Simulation summary

| Formula | Symmetry | System | Method | Remark | Result |
|---|---|---|---|---|---|
| orthorhombic tin(II) sulfide | Pnma, No. 62 | - | r²SCAN | - | longest distance from Sn to its first shell of neighbours 2.644 Å |
| Ag3PO4(100) [P-43n] deposited on Ca4Al6O13(100) [I-43m] | - | - | r2SCAN+rVV10 | - | work of separation 1.37 J/m²; shortest distance across 1.79 Å; interface dipole 1.50 eV |
| 3R-tungsten disulphide | R3m, No. 160 | under uniaxial strain of +1.5% in the [1-100] direction, other dimensions fixed | rev-vdW-DF2 | - | energy relative to the unstrained cell 2.647 meV/atom; uniaxial stress, positive in tension 3.478 GPa |
| CuNb4Se8 | C2/m, No. 12 | - | r2SCAN+rVV10 | - | field gradient Vzz (Cu) 0.90 ×10²¹ V/m²; field gradient's asymmetry (Cu) 0.52; quadrupole coupling size (Cu) 4.77 MHz; highest NQR line (Cu) 2.49 MHz |
| TaWMo4 | Cmmm, No. 65 | -3% (010) biaxial strain, out-of-plane dimension fixed | PET-OMat-S (machine-learned potential) | - | lowest optical phonon at the zone centre (negative if imaginary) 148.7 cm⁻¹ |
| Pr2Co2SiC | Immm, No. 71 | - | r²SCAN | - | reflectance (450 nm) 41 %; reflectance (550 nm) 52 %; reflectance (633 nm) 52 %; reflectance (650 nm) 51 % |
| Ti3Ga | I4/mmm, No. 139 | - | r²SCAN | - | field gradient Vzz (Ga) 1.24 ×10²¹ V/m²; field gradient's asymmetry (Ga) 0.10; quadrupole coupling size (Ga) 5.13 MHz; highest NQR line (Ga) 2.57 MHz |
| SrAg2Au4 | I4/mmm, No. 139 | - | r²SCAN | - | permittivity at 633 nm (ε1) -15; permittivity at 633 nm (ε2) 17 |
| Tl3WBr2Cl6 | P-1, No. 2 | - | r2SCAN+U+rVV10 shifted to the HSE06 gap | - | calculated onset above band gap 0.22 eV; onset of direct absorption at 10 per μm 2.10 eV; direct absorption at 589 nm 10 per μm; efficiency of an ideal solar cell 0.5 μm thick by direct absorption 24.9 % |
| Cs3Pb4CuF12 | Immm, No. 71 | (112) surface plane | HSE06, as a correction to r2SCAN | a learned potential puts a cut that couldn't be used 0.11 J/m² lower | surface ionisation energy by HSE06 at the most stable face 5.10 eV; surface electron affinity by HSE06 1.27 eV |
| ordered Ta0.75Nb0.25S2 | R-3m, No. 166 | - | mBEEF | doubtful: it includes the strain energy of another functional's geometry | energy of mixing from TaS2 and NbS2 in the R-3m structure -2.319 meV/atom |
| Ca3AlP3 | Pnma, No. 62 | V_{Ca} defect, crystallographic site 4c, frac. coords. [0.35, 0.25, 0.0] | HSE | further charges may be stable | transition level above valence band (+2/-1) 0.36 eV; transition level below conduction band (+2/-1) 1.20 eV; transition level above valence band (-1/-2) 0.38 eV; transition level below conduction band (-1/-2) 1.18 eV |
| SrPb2MnCl8 | P2/m, No. 10 | - | r2SCAN+U+rVV10 | - | field gradient Vzz (Mn) 0.58 ×10²¹ V/m²; field gradient's asymmetry (Mn) 0.50; quadrupole coupling size (Mn) 4.65 MHz; highest NQR line (Mn) 1.34 MHz |
| Zr2CoP | P21/m, No. 11 | - | r²SCAN | - | elastic constant (C11) 287 GPa; elastic constant (C12) 104 GPa; elastic constant (C13) 85.6 GPa; elastic constant (C22) 242 GPa; elastic constant (C23) 107 GPa; elastic constant (C33) 228 GPa |
| antiperovskite Ni3InN | - | - | r²SCAN | - | density 8.96 g/cm³; energy above competing phases -37 meV/atom; cohesive energy 4.37 eV/atom; states at Fermi level 0.30 per eV per atom |
| SrGaH5 | Pnma, No. 62 | - | HSE | - | calculated band gap 4.60 eV |